DFT results

LaOI on WSi2N4
functional: HSE06 with r2SCAN's spin-orbit shift
calculated band gap Eg of the bottom layer: 2.73 eV
calculated band gap Eg of the top layer: 4.50 eV

HfZr2S2Se4 (space group P3m1, No. 156), at 1.5 GPa
functional: HSE06+D3(BJ)
calculated smallest valence-to-conduction band gap at the same k-point: 1.565 eV

CuIr2O5 (space group Pmma, No. 51)
functional: DFT-r2SCAN
ρ_calc: 9.98 g/cc
energy above the lowest-energy combination of other phases: 57 meV atom⁻¹
cohesive energy (E_coh): 4.89 eV atom⁻¹
N(EF): 0.46 per eV per atom

Ag2Fe2Rh8Al3Ga (space group I4/mmm, No. 139)
functional: DFT-PBEsol
cell volume per atom: 13.7 A^3/atom

cubic Hf3N4 (space group I-43d), Cr substituting for Hf, 1 in 12
functional: r2SCAN+rVV10
net μ_spin per cell: 2 μ_B
highest spin moment of any atom: 2.032 μ_B

silicon dicarbodiimide (Si(CN2)2) (space group Pn-3m, No. 224)
functional: DFT-r2SCAN
m*_DOS (electrons): 6.2 m0
conduction band effective density of states Nc at room temperature: 3.9e+20 per cm³
energy distance from the lowest conduction band to the next: 0.00 eV
effective mass of holes: 1.1 m0
hole density-of-states effective mass: 7.0 m0
effective density of states in the valence band at room temperature: 4.7e+20 per cm³

cubic perovskite BaNbO3 (space group Pm-3m), at 300 K
functional: DFT-r2SCAN
cubic anharmonicity of the forces at classical thermal amplitudes as a percentage of the harmonic term: 13
percentage contribution of four-phonon processes to the scattering of heat-carrying phonons: 3
coherence contribution to lattice thermal conductivity in percent: 1

MgFeCrO4 (space group P4_122, No. 91), at 300 K
functional: r2SCAN+U
lattice component of thermal conductivity (κl): 34 W/m-K
lattice contribution to thermal conductivity in the isotopically pure limit: 34 W/m-K
phonon thermal conductivity for a grain size of 100 nm: 14 W/m-K
lattice contribution to the thermal diffusivity: 12 mm²/s
isochoric heat capacity per unit volume: 2.93 MJ/(m³ K)
heat-capacity-weighted mean anharmonic linewidth relative to frequency (%): 0.55

BePb4SSe4 (space group R3m, No. 160)
functional: MACE-MPA-0 (machine-learned potential)
cell volume per atom: 32.8 A^3/atom

Ni2PtCu (space group I4/mmm)
functional: r2SCAN with spin–orbit coupling
anisotropy constant K: -7.40 MJ/m³
E_MAE: -1.1 meV per magnetic atom
spin-only saturation magnetization μ₀M_s: 0.42 T

W2Co3Al (space group Cmmm, No. 65), -1.2% biaxial strain in the (001) plane
functional: DFT-PBEsol
lowest zone-centre optic mode frequency (negative when imaginary): 70.45 1/cm

Ta3CrMo2 (space group P4/mmm)
functional: DFT-HSE06
remark: without LO-TO splitting
highest Γ-point phonon frequency: 279 1/cm

Ti3Si (space group I-4, No. 82)
functional: DFT-r2SCAN
mean Bader effective charge QB of Ti: 0.74 e
mean Bader effective charge QB of Si: -2.23 e

orthorhombic lithium thioindate
functional: DFT-HSE06
heat of formation: -1.08 eV atom⁻¹

Ba10Bi3Sb3 (space group P-62m)
functional: r2SCAN+rVV10
number of interstitial electrons per formula unit: 0.59

YCd4O(BO3)3 (space group Cm)
functional: DFT-r2SCAN
electron occupation of the 2p subshell per oxygen atom: 5.1
occupied O 2p band centre relative to the VBM: -2.79 eV